We ran r²SCAN on Hf2ZrGe (Cmcm) and found that its energy width ΔE of the hyperbolic window is 0.00 eV and its mean imaginary part of the interband dielectric function from 800 to 2500 nm is 26.

When the Hf2Si–Si(100) interface, with segregated Pt is calculated with r²SCAN, the γ_int is 0.57 J m-2.

When CuAl (P2_13) is calculated with r²SCAN (remark: elastically unstable), the single-crystal elastic constant C11 is 117 GPa, the single-crystal elastic constant C12 is 130 GPa and the single-crystal elastic constant C44 is 4.6 GPa.

When Tl2InTiBr6 (P-1) is calculated with r²SCAN+U+rVV10 shifted to the HSE06 gap, the calculated offset of the absorption onset above the band gap is 0.09 eV, the photon energy hν at the 10 per micron onset of direct absorption is 3.20 eV, the optical absorption coefficient for vertical transitions at a wavelength of 589 nm is 0.00 per μm and the ideal solar conversion efficiency of a 0.5 micron thick PV cell without phonon-assisted absorption is 14.7 %.

When BaSrCl4 (R-3m) is calculated with HSE06, the calculated E_g is 6.71 eV.

When CB electrons in Nb2Co2GaBi (I-42d) is calculated with r²SCAN with spin–orbit coupling (remark: The undoped crystal's own electrons and holes change the coefficient by 10 μV/K or more up to 10¹⁹ per cm³ at 900 K, and the second set's often at heavier doping and lower temperature too. Those values hang on the gap, and on giving electrons and holes the same relaxation time. HSE06 gives these bands a gap of 1.25 eV), the S (900 K, doping 1e+18 cm⁻³) is -402 uV/K, the S (900 K, doping 1e+19 cm⁻³) is -587 uV/K, the S (900 K, doping 1e+20 cm⁻³) is -402 uV/K and the S (900 K, doping 1e+21 cm⁻³) is -210 uV/K.

We ran r²SCAN on BaHfN2 (P4/nmm) and found that its V/N is 17.9 A^3/atom.

When Tl4PoSe5 (I4/m) is calculated with r²SCAN+rVV10, the thallium 6s occupation number per atom is 1.7, the normalized first moment of the occupied Tl 6s projected density of states about E_F is -5.00 eV, the thallium 6p occupation number per atom is 1.2, the polonium 6p occupation number per atom is 3.2, the selenium 4p occupation number per atom is 4.4 and the normalized first moment of the occupied Se 4p projected density of states about E_F is -2.72 eV.

We ran LDA on Li3BiSe3S (Cm) and found that its V/N is 23.2 A^3/atom.

When MgMn2AsO4 (C2/c) is calculated with HSE06, the calculated E_g (direct) is 0.12 eV.

When KNaAsSe3 (Cmcm) is calculated with r²SCAN+rVV10, the real dielectric function ε_1(633 nm) is 4.6 and the imaginary part of the relative permittivity at 633 nm is 1.2.

We ran r²SCAN on Ni2GaGe (P21) and found that its unscreened free-electron (Drude) plasma energy is 3.99 eV, its lowest principal unscreened plasma frequency is 3.79 eV, its position of the lowest plasmon resonance is 18.01 eV, its LSPR quality factor −ε′/ε″ (λ = 633 nm) is 0.01, its solar absorptance α_s (opaque) is 44 % and its luminous transmittance of a 10 nm thick film is 22 %.

When Rb2NbO2F3 (Pnma) is calculated with r²SCAN, the energy separation between the two highest valence bands is 0.00 eV.

We ran r²SCAN on Ti3MnRh2Al3 (P-62m) and found that its principal EFG component V_zz at the Ti site is -1.95 ×10²¹ V/m², its η_Q(Ti) is 0.98, its magnitude of the Ti quadrupole coupling constant is 11.7 MHz, its frequency of the uppermost Ti NQR line is 2.24 MHz, its principal EFG component V_zz at the Mn site is 2.54 ×10²¹ V/m² and its η_Q(Mn) is 0.00.

When Mg3Au2Ga3 (Cmcm) is calculated with r²SCAN, the orbital-resolved DOS at E_F for Au 5d (eV⁻¹ per Au atom) is 0.073, the orbital-resolved DOS at E_F for Ga 4s (eV⁻¹ per Ga atom) is 0.052 and the orbital-resolved DOS at E_F for Ga 4p (eV⁻¹ per Ga atom) is 0.49.

When TlNiSbS3 (P21/m) is calculated with r²SCAN+rVV10, the convex hull distance ΔE_hull is 99 meV/atom, the atomization energy per atom is 3.56 eV atom⁻¹, the volumetric mass density is 5.33 g/cc and the formation energy with SOC is -0.321 eV atom⁻¹.

When C4H11NO4 (Pca2_1) is calculated with r²SCAN+rVV10, the principal EFG component V_zz at the N site is -2.80 ×10²¹ V/m², the η_Q(N) is 0.14, the magnitude of the N quadrupole coupling constant is 1.38 MHz and the frequency of the uppermost N NQR line is 1.09 MHz.

When TlAg2ICl2 (P21/m) is calculated with r²SCAN+rVV10, the m*_h,b is 1.9 m₀, the effective mass of holes at 12° to the a-axis is 2.4 m₀ and the effective hole mass along a direction tilted 12° from the normal to the a–b plane is 4.9 m₀.

When Ce3AlCrS7 (P63) is calculated with r²SCAN, the d(log moment)/d(log volume) is 0.08 and the bulk modulus is 55.6 GPa.

When Mg on Al's site in Li3AlN2 (Ia-3) (in the growth that favours it most) is calculated with r²SCAN with HSE06 band edges (remark: further charges may be stable), the formation energy (E_F = E_g/2) is 0.31 eV.

We ran r²SCAN on La2Ni4PtAs3 (P-4m2) and found that its energy width ΔE of the hyperbolic window is 0.00 eV and its mean imaginary part of the interband dielectric function from 800 to 2500 nm is 27.

When PtNiCu2Al6 (P3m1) (+1% biaxial strain in the (0001) plane) is calculated with HSE06, the D(E) averaged from about 0.2 eV below to about 0.2 eV above E_F is 0.154 states/eV per atom.

We ran optB88-vdW on RuCo3Ni2 (P3m1) and found that its D(E) averaged from about 0.2 eV below to about 0.2 eV above E_F is 1.226 states/eV per atom, its spin polarisation in the vicinity of the Fermi level is -49.71 % and its highest spin moment of any atom is 1.653 μ_B.

We ran r²SCAN+rVV10 on amorphous Se0.76Ge0.24 (remark: a learned potential made the glass) and found that its harmonic lattice specific heat C_V at 500 K is 0.315 kJ/(kg K) and its harmonic lattice specific heat C_V at 600 K is 0.317 kJ/(kg K).

When the skutterudite Co2Ge3S3 (10-11) surface (Ge2S2 termination above GeS2 and, on the other side, GeS2 termination above Ge, pattern: 1 of 2 that end so) is calculated with r²SCAN, the surface energy averaged over both terminations is 1.04 J m-2 and the azimuthally averaged mean surface stress (tensile > 0) is 0.1 N/m.

We ran r²SCAN+rVV10 on CoCuInBi (Pmn2_1) and found that its calculated E_g is 0.00 eV.

We ran r²SCAN on Ba2CuIO6 (I4/mmm) and found that its barium 5p occupation number per atom is 5.9, its normalized first moment of the occupied Ba 5p projected density of states about E_F is -12.09 eV, its copper 3d occupation number per atom is 9.6, its normalized first moment of the occupied Cu 3d projected density of states about E_F is -1.20 eV, its iodine 5p occupation number per atom is 1.6 and its normalized first moment of the occupied I 5p projected density of states about E_F is -7.78 eV.

When the zinc-blende BP (110) surface (F-43m) (film thickness 19.2 Å) is calculated with r²SCAN, the surface energy per unit area is 2.10 J m-2.

We ran r²SCAN with spin–orbit coupling on Co5NiPt4 (Pmmm) and found that its orbital moment μ_L of Ni for spins parallel to the c axis is 0.047 μ_B.

When Ag3ScCl6 (R-3) is calculated with r²SCAN shifted to the HSE06 gap, the photon energy hν at the 1 per micron onset of direct absorption is 4.37 eV, the calculated offset of the absorption onset above the band gap is 0.08 eV, the photon energy hν at the 10 per micron onset of direct absorption is 4.44 eV, the optical absorption coefficient for vertical transitions at a wavelength of 589 nm is 0.00 per μm and the ideal solar conversion efficiency of a 0.5 micron thick PV cell without phonon-assisted absorption is 0.0 %.

When HfPdAg (P4/nmm) is calculated with r²SCAN (remark: metallic, and in good metals electrons carry most of the heat), the B/G ratio is 2.54, the longitudinal sound velocity is 4.29 km/s, the shear-wave speed c_s is 2.18 km/s, the mean sound velocity v_m is 2.44 km/s, the Θ_D is 279 K and the minimum lattice thermal conductivity κ_min is 0.71 W/(m K).

We ran r²SCAN+D4 on Bi2Se2S (R-3m) and found that its bulk modulus K is 31 GPa.